1. monoclinic NaSr2RuO6 (P21/c, #14): DFT (r2SCAN) cell volume V (Z = 2) 265.0 Å³
2. trigonal ordered TaGe0.5Sn0.5 (P3m1, #156): PET-MAD-S 1.6 (machine-learned potential) unit-cell volume 89.90 Å³, number of atoms in the cell 4
3. Cs2AgIrCl6 (Fm-3m): hybrid DFT (HSE06) volume of the conventional unit cell (Z = 4) 1095 Å³
4. orthorhombic ZnGaSbTe (Pmn21, #31): r2SCAN+rVV10 volume of the conventional unit cell (8 atoms) 226.7 Å³
5. rhombohedral Ag4AuCuSn6 (R-3, #148): DFT-PBEsol cell volume (hexagonal axes) 783.6 Å³, number of formula units Z 3
6. monoclinic MgSc5N6 (C2/m, #12): r2SCAN+rVV10 volume of the unit cell (Z = 2) 269.0 Å³, volume per atom 11.21 Å³
7. monoclinic ZrSe3 (P21/m, #11): r2SCAN+rVV10 unit-cell volume (8 atoms) 192.6 Å³
8. tetragonal TaCo2Ni (I-4m2, #119): DFT (r2SCAN) unit cell volume 97.04 Å³, number of formula units Z 2
9. tetragonal ordered La2Si0.5Ge0.5S (I-4m2, #119): DFT-PBEsol unit cell volume 429.8 Å³, number of atoms in the cell 16
10. rhombohedral NiB4 (R-3m, #166): DFT (LDA) cell volume (hexagonal axes, 15 atoms) 105.9 Å³, volume per atom 7.057 Å³
11. cubic YAgZn2 (Fm-3m, #225): DFT (r2SCAN) unit-cell volume (Z = 4) 292.6 Å³, volume per atom 18.29 Å³
12. monoclinic SrCa5P3At3 (Cm, #8): PET-MAD-S 1.6 (machine-learned potential) cell volume 772.5 Å³, number of atoms in the cell 24, volume per atom 32.19 Å³
13. IrAg2CuAl4 (P3m1): hybrid DFT (HSE06) unit cell volume (Z = 1) 126.6 Å³
14. monoclinic Ba5P8 (C2/m, #12): r2SCAN+rVV10 unit cell volume 768.6 Å³, number of atoms in the cell 26, volume per atom 29.56 Å³
15. rhombohedral MgCd4Se2Te3 (R3m, #160): HISS cell volume (hexagonal axes) 957.2 Å³, number of formula units Z 3
16. trigonal NbTiAl10 (P312, #149): DFT-PBEsol unit cell volume (12 atoms) 192.0 Å³